Calculated properties

Within DD-r2SCANH, KMgHF2 in Pmma is found to have a calculated Eg of 8.7 eV.

TaVCo2Sn2 in Pm was studied in hybrid DFT (HSE06), where its calculated Eg equals 1.3 eV.

Within DD-r2SCANH, SiSSe in C2/m (-4.5% biaxial strain parallel to (001), zero out-of-plane strain) is found to have a calculated Eg of 4.1 eV.

BaLu2O4 in Fd-3m (keeping the BaY2O4 lattice) was studied in r2SCAN50, where its calculated Eg equals 7.5 eV.

RuSiO6 in P2_1/c was studied in r2SCAN+rVV10, where its calculated Eg equals 2.6 eV.

Mg3HgS4 in P-43m (+1% (110) biaxial strain) was studied in DFT (r2SCAN), where its calculated Eg equals 2.3 eV.

Within r2SCAN+U, MnTi2O5 in Cmcm is found to have a calculated Eg of 2.0 eV.

Y7ZrW4N16 in P-1 was studied in DFT (r2SCAN), where its calculated Eg equals 0.3 eV.